Calculated properties

Within r²SCAN+rVV10, rhombohedral CdZnSeS in R3m, no. 160 is found to have a BTE-calculated LTC along the a axis at 300 K using r2SCAN of 10.07 W/m·K, a phonon thermal conductivity along b at 300 K from r²SCAN Boltzmann transport calculations of 10.07 W/m·K, a κph ∥ c (300 K, BTE, r2SCAN) of 8.99 W/m·K, a cutoff MFP giving half of the total lattice thermal conductivity at 300 K by the BTE with the r2SCAN meta-GGA of 92.3 nm, an average LTC at 300 K excluding isotope scattering, from r2SCAN Boltzmann transport calculations of 10.09 W/m·K and a fractional four-phonon contribution to the inverse lifetime of heat-carrying phonons at 300 K from Boltzmann transport theory at the r2SCAN level of 22.4 %.
tetragonal ZnGaAl₆ in P4/mmm, no. 123 was studied in DFT (r2SCAN), where its DOS at the Fermi level equals 0.32 per eV per atom.
Holes in Ba2YInSe5 in Cmc21 was studied in HSE06+SOC, where its (S²σ/τ)_max at T = 300 K equals 4.9 ×10¹⁰ W/(m K² s), its (S²σ/τ)_max at T = 600 K equals 12 ×10¹⁰ W/(m K² s) and its (S²σ/τ)_max at T = 900 K equals 17 ×10¹⁰ W/(m K² s).
Within mBJ, HgTe in P42/mnm (remark: doubtful: the gap is so narrow that the bands may be crossed or inverted) is found to have a computed minimum direct band gap of 0.035 eV. Measurements on HgTe (F-43m) find a band gap of 0.0 eV (300 K).
Within r²SCAN+SOC, free carriers (electrons) in monoclinic CuSn₂As₃ in Cc, no. 9 (remark: The undoped crystal's own electrons and holes change the coefficient by 10 μV/K or more up to 10¹⁹ per cm³ at 300 K, up to 10²⁰ at 600 K and up to 10²⁰ at 900 K, and the second set's often at heavier doping and lower temperature too. Those values hang on the overlap, and on giving electrons and holes the same relaxation time. r2SCAN can close a real gap) is found to have a thermopower at 900 K for a doping level of 1e+18 cm⁻³ of -67 μV/K, a thermopower at 900 K for a doping level of 1e+19 cm⁻³ of -77 μV/K, a thermopower at 900 K for a doping level of 1e+20 cm⁻³ of -131 μV/K and a thermopower at 900 K for a doping level of 1e+21 cm⁻³ of -73 μV/K.
Valence-band holes in tetragonal CuAlOSe in P4/nmm, no. 129 was studied in HSE06+SOC, where its thermopower at 300 K for a doping level of 1e+18 cm⁻³ equals 56 μV/K, its thermopower at 300 K for a doping level of 1e+19 cm⁻³ equals 57 μV/K, its thermopower at 300 K for a doping level of 1e+20 cm⁻³ equals 63 μV/K and its thermopower at 300 K for a doping level of 1e+21 cm⁻³ equals 60 μV/K.
hexagonal HfMn₆Sn₆ in P6/mmm, no. 191 was studied in DFT (r2SCAN), where its closest Mn–Sn contact distance equals 2.75 Å and its closest Hf–Sn contact distance equals 2.99 Å.
Within DFT (r2SCAN), K2ZnCr4O14·2H2O in P-1 is found to have an electron density-of-states effective mass of 8.4 m_0, an effective density of states at the conduction band edge at 300 K of 6.1e+20 cm^-3, an energy difference between the first and second conduction bands of 0.01 eV, a valence-band hole effective mass of 16 m_0, a valence band DOS mass of 12 m_0 and a hole effective density of states (Nv) at 300 K of 9.9e+20 cm^-3.
ScCrF5 in P21/c was studied in r²SCAN+U, where its ⟨μ_spin(Cr)⟩ including induced moments equals 4 μ_B.
Within DFT (r2SCAN), rhombohedral Ba₂Ni₂In in R-3m, no. 166 (under 4 GPa) is found to have an average volume per atom of 28.4 A^3/atom.
tetragonal NiPtCu₆ in P4/mmm, no. 123 was studied in PET-OMat-S (machine-learned potential), where its average volume per atom equals 12.2 A^3/atom.
Within DFT (PBEsol), orthorhombic CoPtGeSi in Pmc2₁, no. 26 ([001], [100] shear strain component = +3.6%) is found to have a computed VBM–CBM gap of 0.00 eV.
Within DFT (r2SCAN), AuSn in P21/m is found to have an Au-5d N(EF) per eV per Au atom of 0.10, a Sn-5s N(EF) per eV per Sn atom of 0.098 and a Sn-5p N(EF) per eV per Sn atom of 0.48.
Within DFT (r2SCAN), tetragonal Y₂VIr₄Si₃ in P-4m2, no. 115 is found to have a Vzz(Y) of 4.04 ×10²¹ V/m², an EFG asymmetry parameter η at the Y site of 0.42 and a Vzz(V) of -0.03 ×10²¹ V/m².
orthorhombic Ba₃P₃O₁₀Cl in Pca2₁, no. 29 was studied in DFT (r2SCAN), where its mean atoms-in-molecules (AIM) charge on Ba equals 1.69 e, its mean atoms-in-molecules (AIM) charge on P equals 3.86 e, its mean atoms-in-molecules (AIM) charge on O equals -1.59 e and its mean atoms-in-molecules (AIM) charge on Cl equals -0.81 e.
Within DFT (r2SCAN), rhombohedral CaMg₂CuAu₄ in R-3m, no. 166 is found to have an enthalpy of formation of -0.50 eV per atom.